We ran r²SCAN on a learned potential's paths on Mgᵢ diffusion in Al₂Mg₃ [P4₁32, No. 213] (path: the easiest that leads in all three directions) and found that its 3D migration barrier is 0.08 eV.
When Sc4GaTe2Se [P2/m] is calculated with r²SCAN, the average partial charge on scandium by Bader partitioning is 1.56 e, the average partial charge on gallium by Bader partitioning is -1.99 e, the average partial charge on tellurium by Bader partitioning is -1.36 e and the average partial charge on selenium by Bader partitioning is -1.52 e.